Computed values

[r2SCAN+rVV10] KAl2Br7 (P2_1/c, no. 14) (remark: without LO-TO splitting): highest optical phonon frequency at Γ = 459 cm^-1
[PBEsol] ordered In0.5Ga0.5P0.25Sb0.75 (P3m1, no. 156), same cell size and shape as In2Ga2AsSb3: elastic stiffness c44 = 20.66 GPa, ν_VRH = 0.274, longitudinal wave speed cL in a polycrystal = 3.753 km/s, shear sound speed (polycrystalline) = 2.095 km/s, Debye temperature from elastic constants = 223.2 K